First-principles data

Calculations on Ag1 Co3 in P-6m2 with PBEsol yield a conventional cell volume (Z = 1) of 48.55 Å³.
Calculations on zinc-blende GaN in F-43m with optB86b-vdW yield a unit cell volume of 92.40 Å³ and a number of atoms in the cell of 8.
Calculations on Cs1 F6 K1 Te1 in P312 with PBEsol yield a conventional cell volume (9 atoms) of 212.0 Å³ and a volume per atom of 23.56 Å³.
Calculations on O3 Sn1 Zn1 in R-3c with r2SCAN yield a conventional cell volume (hexagonal axes, 30 atoms) of 342.3 Å³.
Calculations on Ni1 Pd1 Ta1 in Pmmn with PET-OMat-S (machine-learned potential) yield a unit-cell volume (12 atoms) of 176.3 Å³.
With PBE, we obtain for Co4 Nb1 Ta1 in P-6m2 a unit cell volume of 152.1 Å³, a number of atoms in the cell of 12 and a volume per atom of 12.67 Å³.
With LAK, we obtain for Al3 Ga1 N3 P1 in Amm2 a unit cell volume (16 atoms) of 207.4 Å³ and a volume per atom of 12.96 Å³.
Calculations on Mo1 O6 W1 in Pmn21 with r²SCAN+U+rVV10 yield a volume of the unit cell of 196.3 Å³, a number of formula units Z of 2 and a volume per atom of 12.27 Å³.
Calculations on Au4 La1 Zn1 in F-43m with PBEsol yield a unit cell volume (Z = 4) of 476.8 Å³.
Calculations on C9H6OS in Pc with r²SCAN+rVV10 yield a volume of the unit cell of 350.9 Å³ and a number of formula units Z of 2.
Calculations on Ge6 Mo1 V2 in C222 with PET-OMAD-S (machine-learned potential) yield a cell volume V of 259.5 Å³ and a number of formula units Z of 2.
With PET-MAD-S 1.6 (machine-learned potential), we obtain for Mg3 S4 Zn1 in R-3m a volume of the conventional unit cell (hexagonal axes) of 415.4 Å³ and a number of formula units Z of 3.
Calculations on Cl6 Cu2 Ni1 in C2/m with r²SCAN+U yield a cell volume V (18 atoms) of 380.5 Å³ and a volume per atom of 21.14 Å³.
Calculations on zinc-blende CdS in F-43m with r2SCAN yield a unit cell volume (Z = 4) of 203.1 Å³ and a volume per atom of 25.38 Å³.
Calculations on RuSe4 in C2/m with r²SCAN+D3(BJ) yield a unit-cell volume of 211.5 Å³ and a number of formula units Z of 2.
With r²SCAN+U, we obtain for Fe1 Mg4 O5 in I4/m a cell volume V of 190.0 Å³ and a number of atoms in the cell of 20.
With HISS, we obtain for O2 S1 Tb2 in P-3m1 a unit cell volume of 82.94 Å³ and a number of formula units Z of 1.
With optB86b-vdW, we obtain for Ag1 Ir1 Ni4 in P3m1 a unit-cell volume (Z = 1) of 75.66 Å³.
With MACE-MPA-0 (machine-learned potential), we obtain for Zr4Fe7Ge6 in Im-3m a unit cell volume (Z = 2) of 504.1 Å³.
With PBE, we obtain for CuScZrSe4 in Imma a unit cell volume (Z = 4) of 661.1 Å³.
With HSEsol, we obtain for Cu2 Ra1 S2 in I4/mmm a cell volume (Z = 2) of 193.8 Å³.
Calculations on Hf3Zn5 in Cmmm with r²SCAN+rVV10 yield a volume of the conventional unit cell of 266.6 Å³ and a number of atoms in the cell of 16.
Calculations on N5 Nb2 Ta2 Zr1 in R-3m with PBEsol yield a cell volume (hexagonal axes) of 321.9 Å³, a number of formula units Z of 3 and a volume per atom of 10.73 Å³.
With HSE06, we obtain for LaVNO in P4/mmm a conventional cell volume (Z = 1) of 59.22 Å³.
With r²SCAN+rVV10, we obtain for B1 F6 K3 in Fm-3m a unit cell volume (40 atoms) of 538.8 Å³ and a volume per atom of 13.47 Å³.
With PBEsol, we obtain for monoclinic InGaO3 in C2/m a unit-cell volume (Z = 4) of 247.7 Å³.
With TPSS, we obtain for In1 Zn1 in Fd-3m a cell volume of 334.3 Å³ and a number of atoms in the cell of 16.
Calculations on Al3 Cd2 in P-3m1 with r²SCAN+D3(BJ)+SOC yield a conventional cell volume (5 atoms) of 104.0 Å³.
Calculations on Cd1 Ga2 O4 in P-42m with PBEsol yield a unit cell volume of 98.56 Å³ and a number of atoms in the cell of 7.
Calculations on antifluorite Na2Se with r²SCAN+rVV10 yield a volume of the unit cell (Z = 4) of 307.7 Å³ and a volume per atom of 25.64 Å³.
With PET-OMAD-S (machine-learned potential), we obtain for rutile ZnF2 in P42/mnm a volume of the conventional unit cell of 69.76 Å³ and a number of atoms in the cell of 6.
With PBE, we obtain for B2 MnNi in Pm-3m (remark: not the ground state) a cell volume V (Z = 1) of 24.33 Å³.